DFT results

Cu2CdGeTe3S (space group Cm), Cd vacancy
functional: DD-RSH-CAM
E(0/-) - E_VBM: 0.03 eV
E_CBM - E(0/-): 0.87 eV
E(-/2-) - E_VBM: 0.11 eV
E_CBM - E(-/2-): 0.79 eV

orthorhombic lanthanum yttrium oxide, vacant O site, 8d site (0.19, 0.57, 0.69)
functional: HSE06
remark: further charges may be stable
E(2+/+) - E_VBM: 3.31 eV
E_CBM - E(2+/+): 3.02 eV
E(+/0) - E_VBM: 4.28 eV
E_CBM - E(+/0): 2.05 eV
E(0/-) - E_VBM: 5.36 eV
E_CBM - E(0/-): 0.97 eV

GaAlTe3 (space group Cc), Si on Al's site
functional: r2SCAN+rVV10 with HSE06 band edges
E(+/-) - E_VBM: 1.02 eV
E_CBM - E(+/-): 0.38 eV

Pd₂La₂O₅ (space group P4₂/m), La antisite on the Pd site
functional: HSE06
remark: further charges may be stable
E(+/0) - E_VBM: 1.96 eV
E_CBM - E(+/0): 0.91 eV

Dy2O3 (space group Ia-3), Dy vacancy, site 8a at 0 0 0
functional: r2SCAN with HSE06 band edges
remark: 4f levels left out
E(2-/3-) - E_VBM: 1.94 eV
E_CBM - E(2-/3-): 3.55 eV

Nb₃CuO₈ (space group P2₁/c), Fe atom occupying a Nb lattice site, Wyck. 4e, frac. coords [0.25, 0.75, 0.42]
functional: r2SCAN with HSE06 band edges
remark: further charges may be stable
E(2-/3-) - E_VBM: 1.35 eV
E_CBM - E(2-/3-): 0.43 eV

AgCd2InS4 (space group I-42m), Mn on In's site
functional: DD-RSH-CAM
E(0/-) - E_VBM: 0.46 eV
E_CBM - E(0/-): 1.84 eV

ordered Mg₀.₅Zn₀.₅Se (space group Cm), vacant Mg site, 2a (0, 0, 0)
functional: HSE06
remark: further charges may be stable
E(2+/0) - E_VBM: 0.79 eV
E_CBM - E(2+/0): 2.21 eV
E(0/-) - E_VBM: 0.89 eV
E_CBM - E(0/-): 2.10 eV
E(-/2-) - E_VBM: 1.20 eV
E_CBM - E(-/2-): 1.80 eV

Ga₂InSb₃ (space group Cc), Ga self-interstitial
functional: HSE06
remark: further charges may be stable
E(+/0) - E_VBM: 0.64 eV
E_CBM - E(+/0): 0.00 eV

amorphous O₆₆.₆₇Ti₃₃.₃₃, N interstitial, ⟨…⟩ over sites
functional: r²SCAN
remark: the same calculation in HSE06 failed its lab check; a learned potential made the glass
E(0/3-) - E_VBM: 2.23 eV

SbO₂F (space group Cc), vacant Sb site
functional: HSE06
E(0/-) - E_VBM: 2.51 eV
E_CBM - E(0/-): 0.72 eV
E(-/3-) - E_VBM: 3.04 eV

CaF2 (space group Pnma), Cl on F's site, site 4c at 0.48 0.25 0.84
functional: r2SCAN with HSE06 band edges
remark: further charges may be stable
E(3+/2+) - E_VBM: 0.18 eV
E_CBM - E(3+/2+): 9.84 eV
E(2+/+) - E_VBM: 1.44 eV
E_CBM - E(2+/+): 8.58 eV
E(+/0) - E_VBM: 1.65 eV
E_CBM - E(+/0): 8.37 eV

Sr₅Ge₂N₆ (space group C2/c), Sm atom occupying a Sr lattice site, Wyckoff position 8f (0.16, 0.41, 0.72)
functional: HSE06
remark: 4f levels left out
E(+/0) - E_VBM: 2.51 eV
E_CBM - E(+/0): 0.00 eV

amorphous ZrSiO4, Cl on O's site, mean over sites
functional: HSE06
remark: this method failed its lab check; a learned potential made the glass
E(+/0) - E_VBM: 4.83 eV
E_CBM - E(+/0): 0.74 eV
E(0/-) - E_VBM: 3.96 eV
E_CBM - E(0/-): 1.61 eV

Lu5GaS9 (space group P-1), Ga on S's site, site 2i at 0.35 0.68 0.28
functional: HSE06
E(3+/2+) - E_VBM: 1.07 eV
E_CBM - E(3+/2+): 1.68 eV
E(2+/+) - E_VBM: 1.34 eV
E_CBM - E(2+/+): 1.42 eV

B6As (space group R-3m), B vacancy, site 18h at 0.1 0.9 0.38
functional: r2SCAN with HSE06 band edges
remark: further charges may be stable
E(-/2-) - E_VBM: 2.89 eV
E_CBM - E(-/2-): 0.51 eV

SnAlCuSe₄ (space group I4̄), Pr atom occupying a Cu lattice site
functional: r2SCAN+rVV10 with HSE06 band edges
remark: further charges may be stable; 4f levels left out
E(2+/0) - E_VBM: 0.87 eV
E_CBM - E(2+/0): 0.72 eV

Na2Cu2ZrS4 (space group C2/m), S vacancy, site 4i at 0.2 0 0.2
functional: r2SCAN with HSE06 band edges
remark: further charges may be stable
E(2+/0) - E_VBM: 0.65 eV
E_CBM - E(2+/0): 0.08 eV

ScPSe3S (space group P-1), Se vacancy, site 2i at 0.12 0.54 0.79
functional: HSE06
remark: further charges may be stable
E(2+/+) - E_VBM: 0.18 eV
E_CBM - E(2+/+): 1.82 eV
E(+/0) - E_VBM: 0.54 eV
E_CBM - E(+/0): 1.46 eV

CaFe2O4-type La₂BaO₄, Zr atom occupying a La lattice site, Wyckoff 4c, x = 0.07, y = 0.25, z = 0.89
functional: r2SCAN with HSE06 band edges
remark: further charges may be stable
E(+/0) - E_VBM: 4.53 eV
E_CBM - E(+/0): 0.01 eV

HfP₂S₆ (space group Fdd2), vacant S site, Wyckoff position 16b at (0.01, 0.22, 0.99)
functional: HSE06
remark: From another starting structure this defect rearranged the whole cell, so a lower form exists, its energies are upper limits, and its levels may be wrong
E(+/0) - E_VBM: 0.08 eV
E_CBM - E(+/0): 3.17 eV

BaP₈ (space group P1̄), C atom occupying a P lattice site, 2i site at (0.1, 0.73, 0.96)
functional: HSE06
E(+/0) - E_VBM: 0.04 eV
E_CBM - E(+/0): 1.40 eV
E(0/-) - E_VBM: 0.53 eV
E_CBM - E(0/-): 0.92 eV

rock-salt quicklime, S atom occupying an O lattice site
functional: r2SCAN with HSE06 band edges
E(+/0) - E_VBM: 0.53 eV
E_CBM - E(+/0): 4.79 eV

ordered BeGe₀.₅Si₀.₅P₂ (space group I4̄), Sb atom occupying a Ge lattice site
functional: r2SCAN with HSE06 band edges
E(+/0) - E_VBM: 1.51 eV
E_CBM - E(+/0): 0.07 eV